PET-OMat-S (machine-learned potential) predicts that TiIrFeGe (space group I$\bar{4}$m2) has a lowest zone-center optical phonon frequency (negative if imaginary) of 130.6 cm^-1. GGA-PBEsol predicts that Cd$_{3}$Zn$_{4}$S$_{5}$Se$_{2}$ (space group R3m) has an atomic volume of 22.4 Å3/atom. r2SCAN+rVV10 predicts that Cs2LiLuSb2 (space group Ibam) has a shear modulus μ of 9.6 GPa, a modulus of elasticity in tension of 25.0 GPa, a Poisson ratio of 0.30, a density ρ of 5.05 g/cm³, a hydrostatic bulk modulus of 20.5 GPa and an A$_{U}$ of 1.4. r2SCAN meta-GGA gives Pd4Pt3Cu2 (space group C2/m) a Pd 4d contribution to N(E$_{F}$) in states per eV per Pd atom of 1.37, a Pt 5d contribution to N(E$_{F}$) in states per eV per Pt atom of 1.60 and a Cu 3d contribution to N(E$_{F}$) in states per eV per Cu atom of 0.39. r2SCAN+U gives Sr$_{3}$YFeO$_{6}$ (space group R$\bar{3}$c) (temp. 600 K) a lattice contribution to the thermal conductivity along a within one grain of size 100 nm of 1.9 W/(m·K), a b-axis κ$_{ph}$ within one 100 nm crystallite of 1.9 W/(m·K) and a phonon thermal conductivity in the c direction inside one 100 nm grain of 3.6 W/(m·K). r2SCAN meta-GGA predicts that B$_{30}$Ti$_{70}$ glass (remark: a learned potential made the glass) has a specific electrical resistance at 300 K (Kubo-Greenwood) of 214 uOhm cm. r2SCAN+D3(BJ)-ATM+SOC gives ScAg3As2O8 (space group C2/m) a calculated minimum direct band gap of 1.585 eV. r2SCAN meta-GGA predicts that Sc5Bi4Se (space group I4/mmm) has a bulk modulus K of 66 GPa. r2SCAN with HSE06's shift predicts that Ta$_{2}$O$_{5}$–Al$_{2}$O$_{3}$–HfO$_{2}$ glass (47.8 mol% Ta$_{2}$O$_{5}$, 26.1 mol% Al$_{2}$O$_{3}$, 26.1 mol% HfO$_{2}$) (remark: a learned potential made the glass) has a calculated Tauc gap of 4.775 eV and a refractive index n at λ = 633 nm of 2.032. r2SCAN meta-GGA gives ScMn$_{2}$Si$_{2}$ (space group I4/mmm) a Fermi-level density of states of 0.39 per eV per atom. r2SCAN meta-GGA gives Sc$_{2}$Ni$_{9}$In (space group R$\bar{3}$m) a resistivity–mean free path product along the worst axis of 21.5 ×10⁻¹⁶ Ω m² and a current spin polarisation P of 10 %. r2SCAN+rVV10 predicts that P$\bar{3}$m1 BaMg$_{2}$As$_{2}$(0001) with an I4/mmm Mn$_{2}$Au(001) overlayer (remark: this method failed a lab check: work of separation) has an interface separation energy of 1.48 J m-2. GGA-PBEsol predicts that Hf2ZrCuN (space group P4/mmm) has a lowest zone-center optical phonon frequency (negative if imaginary) of 86.76 cm^-1. r2SCAN meta-GGA gives Ag3SbO4 (space group P4122) a NLO coefficient d$_{powder}$ of 0.00 pm/V and a maximum second-order NLO coefficient d for co-polarized fundamental and SH waves of 0.00 pm/V. r2SCAN meta-GGA predicts that BaGa$_{7}$ (space group C2/m) has a zz component of the Ba electric-field-gradient tensor in its principal axis system of -4.41 ×10²¹ V/m², a Ba-site field-gradient asymmetry parameter of 0.81, a Ba quadrupolar coupling constant C$_{Q}$ (absolute value) of 25.2 MHz and a maximum barium nuclear quadrupole resonance (NQR) frequency of 13.9 MHz. EAM (force field) gives AlCu5 (space group P2/m) a Hill shear modulus of 17.37 GPa, a polycrystalline Young's modulus (Hill) of 48.87 GPa, a Poisson's ratio from the Hill-averaged bulk and shear moduli of 0.407, a longitudinal wave velocity of the polycrystalline aggregate of 3.834 km/s, a polycrystalline shear wave velocity of 1.517 km/s and a Θ$_{D}$ (elastic) of 219.7 K. r2SCAN meta-GGA gives Mg3Pd12Bi (space group P4/mmm) a Fermi-level density of states of 0.72 per eV per atom. r2SCAN meta-GGA gives MgIr$_{2}$Zn$_{6}$ (space group R$\bar{3}$m) an unscreened intraband plasma energy of 3.70 eV, a smallest principal Drude plasma energy ħω_p of 2.88 eV, an energy of the lowest-lying plasmon of 14.62 eV, a fraction of incident sunlight absorbed by an opaque specimen of 48 %, a luminous transmittance of a 10 nm thick film of 35 % and a spectral extent of optical hyperbolicity of 0.00 eV. GGA-PBEsol gives RbLiSiF6 (space group P312) an atomic volume of 14.7 Å3/atom. r2SCAN+D3(BJ) gives C$_{52}$H$_{46}$O$_{4}$ (space group P$\bar{1}$) (under 1 GPa) a lowest zone-center optical phonon frequency (negative if imaginary) of 44.82 cm^-1. r2SCAN+SOC predicts that Br$_{3}$Cl (space group P$\bar{1}$) has a valence-band spin-splitting energy of 0.00 meV, a spin-splitting parameter α of the valence band of 0.00 eV Å, a spin splitting Δ$_{CB}$ of 0.00 meV and a conduction-band spin-splitting coefficient α of 0.00 eV Å. r2SCAN meta-GGA predicts that Mg$_{2}$SnSiN$_{4}$ (space group I$\bar{4}$2m) (remark: signs depend on the cell's orientation) has an electrooptic constant r$_{41}$ of -1.03 pm/V and an electrooptic constant r$_{63}$ of -0.80 pm/V. HSE06 hybrid DFT gives SrGdCuSe$_{3}$ (space group Pnma) a calculated bandgap of 1.87 eV. r2SCAN+U gives Ti$_{4}$V$_{2}$O$_{9}$ (space group Cc) a mean vibrational wavenumber of the Ti sublattice of 288 cm^-1, a mean vibrational wavenumber of the V sublattice of 260 cm^-1 and a mean vibrational wavenumber of the O sublattice of 431 cm^-1. r2SCAN meta-GGA gives YCr$_{2}$SiC (space group Cmcm) an average Bader volume of Y of 14.3 Å^3, an average Bader volume of Cr of 12.2 Å^3, an average Bader volume of Si of 20.3 Å^3 and an average Bader volume of C of 15.2 Å^3. r2SCAN+rVV10 gives BiTaS$_{4}$ (space group C2/m) an elastic constant C$_{46}$ of -18.0 GPa. r2SCAN+rVV10 with HSE06 band edges predicts that sulfur on the tellurium site (S$_{\mathrm{Te}}$) in Sr$_{3}$TeS$_{2}$ (space group Immm) (at the allowed chemical potentials that minimize its formation energy) (remark: Its formation energy is below zero at every Fermi level, so either the crystal takes up this defect in bulk, or a competing phase that would limit it isn't listed) has a defect formation energy E^f for a mid-gap Fermi level of -0.14 eV. r2SCAN meta-GGA gives La5Rh2Au5 (space group C2/m) an Im ε$_{inter}$ at ħω = 0.5 eV of 78, an Im ε$_{inter}$ at ħω = 0.75 eV of 48, an Im ε$_{inter}$ at ħω = 1 eV of 32, an Im ε$_{inter}$ at ħω = 1.25 eV of 23, an Im ε$_{inter}$ at ħω = 1.5 eV of 18 and an Im ε$_{inter}$ at ħω = 2 eV of 16. r2SCAN+rVV10 predicts that Ca$_{2}$AuBi (space group P4/mmm) has a Bader partial charge averaged over Ca sites of 1.38 e, a Bader partial charge averaged over Au sites of -1.34 e and a Bader partial charge averaged over Bi sites of -1.43 e. r2SCAN meta-GGA predicts that a tantalum substitutional on molybdenum next to a missing molybdenum atom (Ta$_{\mathrm{Mo}}$–v$_{\mathrm{Mo}}$) in 2H-molybdenum(IV) sulfide has a pairing energy (> 0 is attractive) for (Ta$_{\mathrm{Mo}}$-v$_{\mathrm{Mo}}$)$^{-}$ formed from Ta$_{\mathrm{Mo}}^{-}$ + v$_{\mathrm{Mo}}^{0}$ of 0.31 eV and a pairing energy (> 0 is attractive) for (Ta$_{\mathrm{Mo}}$-v$_{\mathrm{Mo}}$)$^{2-}$ formed from Ta$_{\mathrm{Mo}}^{-}$ + v$_{\mathrm{Mo}}^{-}$ of -0.06 eV. r2SCAN meta-GGA gives Cs2AlU3O12 (space group R-3m) a resistivity–mean free path product along the worst axis of 81.7 ×10⁻¹⁶ Ω m². r2SCAN meta-GGA gives LiY4S5 (space group I4/m) a wavelength of the reflectance dip of 450 nm and a reflectance at the dip of 4 %.